Computed values

Q: What does r2SCAN shifted to the HSE06 gap + SOC give for Mg2BiH in Pnma, orthorhombic?
A: The static refractive index n(0) is 3.61, the optical dielectric constant is 13.0, the real refractive index (589 nm) is 4.74, the optical birefringence (λ → ∞) is 0.236, the birefringence (λ = 589 nm) is 0.638 and the direct absorption edge (α = 1 μm⁻¹) is 1.20 eV.

Task: estimate the r2SCAN+rVV10 shifted to the HSE06 gap result for Tl3Y2PuS6 in C2/m.
Answer: static refractive index n(0) 2.48, optical dielectric constant 6.14, real refractive index (589 nm) 2.62, optical birefringence (λ → ∞) 0.023, birefringence (λ = 589 nm) 0.019 and direct absorption edge (α = 1 μm⁻¹) 2.65 eV